## Mg6GaSn5 (P2/m)
r2SCAN results
density of states at the Fermi energy including spin-orbit interaction: 0.37 per eV per atom